Simulation summary

Q: What does r²SCAN give for ZnGeAsP [I212121] (at 300 K)?
A: The lattice thermal conductivity is 23 W/(m K), the isotopically pure lattice thermal conductivity is 24 W/(m K), the lattice thermal conductivity in 100 nm grains is 7.5 W/(m K), the lattice thermal diffusivity is 13 mm²/s, the isochoric heat capacity is 1.77 MJ/(m³ K) and the heat capacity weighted anharmonic linewidth percent of frequency is 0.74.

Q: What does r²SCAN give for V2W4Al3C3 [C2/c]?
A: The formation energy is -0.21 eV per atom.

Q: What does r²SCAN give for the yttrium magnesium vanadium sulfide Y3Mg2VS8 [R-3m] (at 600 K)?
A: The lattice thermal conductivity within one 100 nm grain (a) is 1.9 W/(m K), the lattice thermal conductivity within one 100 nm grain (b) is 1.9 W/(m K) and the lattice thermal conductivity within one 100 nm grain (c) is 1.7 W/(m K).

Q: What does r²SCAN give for the chromium manganese aluminum carbide CrMnAlC [P-3m1]?
A: The quadrupole coupling size (Mn) is 5.87 MHz, the highest NQR line (Mn) is 1.76 MHz, the field gradient Vzz (Al) is -3.14 ×10²¹ V/m², the field gradient's asymmetry (Al) is 0.00, the quadrupole coupling size (Al) is 11.1 MHz and the highest NQR line (Al) is 3.34 MHz.